{"formula": "ordered CdTe0.75S0.25", "sg": "Pmm2", "case": "Li_{Cd} center, site 1b at 0 0.5 0.06", "xc": "hybrid DFT (HSE06)", "transition level above valence band (0/-1) [eV]": 0.04, "transition level below conduction band (0/-1) [eV]": 1.31}
{"formula": "HfO2 (hafnium(IV) oxide)", "sg": "Pca2_1", "case": "H_{i}-V_{Hf} associate", "xc": "DFT (r2SCAN)", "remark": "the host may rearrange around v_Hf–H_i(0)", "transition level above valence band (0/-1) [eV]": 0.83}
{"formula": "PdSe (palladium monoselenide)", "sg": "P4_2/mbc", "case": "Li_{i} center", "xc": "DD-RSH-CAM", "transition level above valence band (+1/0) [eV]": 0.83, "transition level below conduction band (+1/0) [eV]": 0.01}
{"formula": "PtF4", "sg": "Fdd2", "case": "F vacancy, site 16b at 0.12 0.09 0.78", "xc": "r2SCAN with HSE06 band edges", "remark": "further charges may be stable", "transition level above valence band (0/-1) [eV]": 2.81, "transition level below conduction band (0/-1) [eV]": 0.62}
{"formula": "Cu2CdGeTe2Se2", "sg": "Fmm2", "case": "N_{Se} center", "xc": "hybrid DFT (HSE06)", "transition level above valence band (0/-1) [eV]": 0.03, "transition level below conduction band (0/-1) [eV]": 0.58}
{"formula": "2H-tungsten(IV) sulfide", "case": "C_{S} center", "xc": "r2SCAN+rVV10 with HSE06 band edges", "remark": "further charges may be stable", "transition level above valence band (0/-1) [eV]": 0.66, "transition level below conduction band (0/-1) [eV]": 0.92}
{"formula": "wurtzite AlN", "sg": "P63mc", "case": "Zr on Al's site next to interstitial H", "xc": "DFT (r2SCAN)", "remark": "at or just beyond a band edge in HSE06", "transition level above valence band (-1/-2) [eV]": 5.24}
{"formula": "BaZnPF", "sg": "P4/nmm", "case": "Li_{Zn} center", "xc": "hybrid DFT (HSE06)", "transition level above valence band (0/-1) [eV]": 0.05, "transition level below conduction band (0/-1) [eV]": 1.18}
{"formula": "YAB (yttrium aluminium borate)", "case": "N_{O} center, site 9e at 0.41 0 0.5", "xc": "hybrid DFT (HSE06)", "remark": "further charges may be stable", "transition level above valence band (0/-1) [eV]": 2.73, "transition level below conduction band (0/-1) [eV]": 4.64}
{"formula": "Bi2Te3 (dibismuth tritelluride)", "sg": "C2/m", "case": "Sn_{Bi} center, site 4i at 0.23 0 0.69", "xc": "hybrid DFT (HSE06)", "transition level above valence band (+1/-1) [eV]": 0.32, "transition level below conduction band (+1/-1) [eV]": 0.22}
{"formula": "MgGaF5", "sg": "C222_1", "case": "Mg_{Ga} center", "xc": "hybrid DFT (HSE06)", "remark": "further charges may be stable", "transition level above valence band (0/-1) [eV]": 1.46, "transition level below conduction band (0/-1) [eV]": 6.88}
{"formula": "LiTlS", "sg": "P4/nmm", "case": "Pb on Tl's site", "xc": "hybrid DFT (HSE06)", "transition level above valence band (+1/0) [eV]": 1.51, "transition level below conduction band (+1/0) [eV]": 0.00}
{"formula": "ordered In0.125Al0.875N", "sg": "Cm", "case": "Mg_{In} center", "xc": "r2SCAN with HSE06 band edges", "remark": "further charges may be stable", "transition level above valence band (0/-1) [eV]": 0.96, "transition level below conduction band (0/-1) [eV]": 3.57}
{"formula": "zinc blende gallium monoarsenide", "sg": "F-43m", "case": "V_{As}-Zn_{Ga} associate", "xc": "hybrid DFT (HSE06)", "transition level above valence band (+2/0) [eV]": 0.30, "transition level below conduction band (+2/0) [eV]": 1.05}
{"formula": "ordered CuGa0.5Al0.5SeS", "sg": "C2", "case": "Mg_{Cu} center, site 2a at 0 0 0", "xc": "r2SCAN with HSE06 band edges", "remark": "further charges may be stable", "transition level above valence band (+1/-1) [eV]": 2.10, "transition level below conduction band (+1/-1) [eV]": 0.07}
{"formula": "BaB2Se4", "sg": "Cccm", "case": "B_{Se} center, site 8l at 0.25 0.89 0", "xc": "hybrid DFT (HSE06)", "transition level above valence band (+1/0) [eV]": 1.80, "transition level below conduction band (+1/0) [eV]": 0.74}
{"formula": "ordered Hg0.5Zn0.5S", "sg": "P-4m2", "case": "Zn_{Hg} center", "xc": "DD-RSH-CAM", "remark": "further charges may be stable", "transition level above valence band (+2/0) [eV]": 0.01, "transition level below conduction band (+2/0) [eV]": 1.90}
{"formula": "elpasolite Cs2NaScF6", "sg": "Fm-3m", "case": "Na vacancy", "xc": "r2SCAN with HSE06 band edges", "remark": "further charges may be stable", "transition level above valence band (0/-1) [eV]": 2.16, "transition level below conduction band (0/-1) [eV]": 7.28}
{"formula": "SnB2O3F2", "sg": "P31m", "case": "In on Sn's site", "xc": "r2SCAN+rVV10 with HSE06 band edges", "transition level above valence band (+1/0) [eV]": 1.23, "transition level below conduction band (+1/0) [eV]": 4.57, "transition level above valence band (0/-1) [eV]": 2.60, "transition level below conduction band (0/-1) [eV]": 3.21}
{"formula": "CaBi2HfO6", "sg": "R3", "case": "N on O's site, site 9b at 0.01 0.42 0.78", "xc": "hybrid DFT (HSE06)", "transition level above valence band (+3/+2) [eV]": 0.70, "transition level below conduction band (+3/+2) [eV]": 3.58}
{"formula": "Au2(SeO3)2(SeO4)", "sg": "Cmc2_1", "case": "Cu_{i} center", "xc": "hybrid DFT (HSE06)", "remark": "further charges may be stable", "transition level above valence band (+2/+1) [eV]": 1.19, "transition level below conduction band (+2/+1) [eV]": 1.48}
{"formula": "zinc-blende InP", "sg": "F-43m", "case": "Sn on In's site next to a vacancy of P", "xc": "DFT (r2SCAN)", "transition level above valence band (+2/0) [eV]": 0.50}
{"formula": "ordered In0.25Al0.75P", "sg": "P-43m", "case": "O_{P} center", "xc": "hybrid DFT (HSE06)", "transition level above valence band (+1/-1) [eV]": 1.52, "transition level below conduction band (+1/-1) [eV]": 0.89}
{"formula": "Suzuki phase Na6CdCl8", "case": "S_{Cl} center, site 24e at 0.24 0 0", "xc": "DD-RSH-CAM", "remark": "further charges may be stable", "transition level above valence band (+3/+2) [eV]": 1.87, "transition level below conduction band (+3/+2) [eV]": 6.23, "transition level above valence band (+2/+1) [eV]": 2.41, "transition level below conduction band (+2/+1) [eV]": 5.69, "transition level above valence band (+1/0) [eV]": 3.16, "transition level below conduction band (+1/0) [eV]": 4.93}